## monoclinic HfO2 (space group P21/c), Ca on Hf's site next to interstitial H
DFT (r2SCAN) results
metastable transition level above valence band (-2/-3): 2.59 eV